Calculated properties

formula  symmetry  case  functional  remark  result
orthorhombic Ag$_{2}$SSe$_{2}$Si  Cmc2$_{1}$  -  GGA-PBEsol  -  volume 23 Å³ per atom
stibnite (S$_{3}$Sb$_{2}$)  -  valence-band holes  HSE06 + spin-orbit coupling  -  Seebeck coefficient at 900 K (doping 1e+18 per cm³) 721 μV/K; Seebeck coefficient at 900 K (doping 1e+19 per cm³) 523 μV/K; Seebeck coefficient at 900 K (doping 1e+20 per cm³) 331 μV/K; Seebeck coefficient at 900 K (doping 1e+21 per cm³) 163 μV/K
CuAu-ordered GaAs$_{0.5}$P$_{0.5}$  P$\bar{4}$m2  point defect As$_\text{P}$, Δμ at the growth limit of lowest defect ΔH$_{f}$  r2SCAN with HSE06 band edges  -  formation energy with Fermi level at valence band top (charge 0) 0.02 eV
monoclinic intermetallic Ba$_{3}$Bi  P2$_{1}$/m  -  r2SCAN+rVV10  -  elastic constant (C11) 26.7 GPa; elastic constant (C12) 2.0 GPa; elastic constant (C13) 7.7 GPa; elastic constant (C22) 36.5 GPa; elastic constant (C23) 14.1 GPa; elastic constant (C33) 24.1 GPa
orthorhombic Na$_{2}$Nb$_{2}$MoO$_{6}$ (sodium niobium molybdenum oxide)  C222$_{1}$  -  HSE  -  calculated band gap 2.0 eV
CePd2Si  Pnma, #62  -  r²SCAN  -  states at the Fermi level per eV per atom of its element (Ce 5d) 0.52; states at the Fermi level per eV per atom of its element (Ce 4f) 1.02; states at the Fermi level per eV per atom of its element (Pd 4d) 0.17; states at the Fermi level per eV per atom of its element (Si 3p) 0.39
monoclinic Sr$_{2}$CaIn$_{2}$As$_{4}$ (strontium calcium indium arsenide)  C2/m  -  r2SCAN + spin-orbit coupling  The undoped crystal's own electrons and holes change the coefficient by 10 μV/K or more up to 10¹⁸ per cm³ at 600 K and up to 10¹⁹ at 900 K, and the second set's often at heavier doping and lower temperature too. Those values, of which some even have their sign reversed, hang on the gap, and on giving electrons and holes the same relaxation time. r2SCAN usually makes a gap too narrow. HSE06 gives these bands a gap of 0.73 eV  undoped Seebeck coefficient (third, 300 K) 482 μV/K; undoped Seebeck coefficient (third, 600 K) 258 μV/K; undoped Seebeck coefficient (third, 900 K) 178 μV/K
In2Se3  I41md  -  r2SCAN+rVV10  -  electrons per atom (filled shells, In 5s) 1.0; band centre from the valence band top (filled shells, In 5s) -5.58 eV; electrons per atom (filled shells, In 5p) 1.6; electrons per atom (filled shells, Se 4p) 4.5; band centre from the valence band top (filled shells, Se 4p) -1.92 eV
orthorhombic BaGe$_{2}$Ni$_{2}$Si$_{2}$SrZn$_{2}$  C222  m/n superlattice, m = 1, n = 1  PET-OMat-S (machine-learned potential)  -  elastic Debye temperature 307.9 K
NbWAl6  C2/m  (010) surface, 3.9 Å film  AM05  -  work function 4.0 eV
amorphous Ga24Se76  -  -  r2SCAN+rVV10  a learned potential made the glass; this method failed its lab check; its conductivities tend to be low  Allen-Feldman thermal conductivity (600 K) 0.157 W/(m K)
orthorhombic intermetallic Pt$_{2}$Cu$_{2}$Zn$_{7}$  Imm2  -  r²SCAN  -  resistivity times mean free path along worst axis 16.2 ×10⁻¹⁶ Ω m²